[HSE06 + SOC] SrCa5Se6 (C2/m), holes: Seebeck coefficient at 300 K (doping 1e+18 per cm³) = 482 μV/K, Seebeck coefficient at 300 K (doping 1e+19 per cm³) = 287 μV/K, Seebeck coefficient at 300 K (doping 1e+20 per cm³) = 116 μV/K, Seebeck coefficient at 300 K (doping 1e+21 per cm³) = 32 μV/K
[r2SCAN] strontium orthogermanate (Fddd): field gradient Vzz (Sr) = -10.1 ×10²¹ V/m², field gradient's asymmetry (Sr) = 0.50, quadrupole coupling size (Sr) = 74.5 MHz, highest NQR line (Sr) = 12.2 MHz, field gradient Vzz (Ge) = 4.98 ×10²¹ V/m², field gradient's asymmetry (Ge) = 0.55
[r2SCAN+U] LiSrTiF6 (Cc): mean Bader charge (Li) = 0.92 e, mean Bader charge (Sr) = 1.76 e, mean Bader charge (Ti) = 2.20 e, mean Bader charge (F) = -0.81 e
[r2SCAN] NiRh4Ga3 (Pmmm): largest atomic moment = 1.04 μB, magnetisation = 0.19 T, size of the spin polarisation at Fermi level = 46 %, lead of parallel spins over the best other order = 19 meV per magnetic atom
[r2SCAN with HSE06 band edges] Cu2Ga2SeS3 (C2), magnesium atom occupying a copper lattice site, at the chemical potential limit most favorable to the defect: formation energy with Fermi level at valence band top (charge +1) = -0.33 eV, formation energy with Fermi level at valence band top (charge 0) = 1.58 eV, formation energy with Fermi level at valence band top (charge -1) = 3.81 eV
[r2SCAN] Sc3IrSi3 (C2/m): colour CIELAB (L*) = 71, colour CIELAB (a*) = 1, colour CIELAB (b*) = -3, colour CIELAB (C*) = 4
[r2SCAN] Mn2FeZnN (P4/mmm): resistivity times mean free path along worst axis = 50.8 ×10⁻¹⁶ Ω m²
[r2SCAN] FeCoGaAl (I-4m2): states at the Fermi level = 0.25 per eV per atom